According to DFT-r2SCAN, Al₂RhY in Cmcm, #63 has a mean Bader basin volume (Y) of 15.9 Å³, a mean Bader basin volume (Rh) of 33.0 Å³ and a mean Bader basin volume (Al) of 13.2 Å³.

At the DFT-r2SCAN level, Sc4Mg3Ag in P4/mmm shows a mean Bader basin volume (Sc) of 16.6 Å³, a mean Bader basin volume (Mg) of 26.4 Å³ and a mean Bader basin volume (Ag) of 33.3 Å³.

At the DFT-r2SCAN level, Os₅Tb₁₂C₁₅ in P6̄2m, #189 shows a mean Bader basin volume (Tb) of 16.2 Å³, a mean Bader basin volume (Os) of 21.9 Å³ and a mean Bader basin volume (C) of 13.6 Å³.

According to r2SCAN+rVV10, CsScSn2Cl8 in P-3 has a mean Bader basin volume (Cs) of 38.8 Å³, a mean Bader basin volume (Sc) of 9.4 Å³, a mean Bader basin volume (Sn) of 23.6 Å³ and a mean Bader basin volume (Cl) of 32.0 Å³.

At the r2SCAN+rVV10 level, La₂Sb₅ in P2₁/m, #11 shows a mean Bader basin volume (La) of 23.4 Å³ and a mean Bader basin volume (Sb) of 35.5 Å³.

At the DFT-r2SCAN level, wöhlerite (NbZrCa₄Na₂Si₄O₁₇F) shows a mean Bader basin volume (F) of 16.1 Å³.

At the DFT-r2SCAN level, Pd₉Zr₂Sb in P4/mmm, #123 shows a mean Bader basin volume (Zr) of 12.4 Å³, a mean Bader basin volume (Pd) of 16.7 Å³ and a mean Bader basin volume (Sb) of 18.0 Å³.

According to DFT-r2SCAN, MgNb2Rh2 in P4/mbm has a mean Bader basin volume (Mg) of 6.8 Å³, a mean Bader basin volume (Nb) of 16.2 Å³ and a mean Bader basin volume (Rh) of 22.6 Å³.